Q: What does PET-OMAD-S (machine-learned potential) give for In$_4$Ga$_3$Sb$_2$As$_5$ (space group #160)?
A: The volume of the unit cell (hexagonal axes) is 1157 Å³ and the number of atoms in the cell is 42.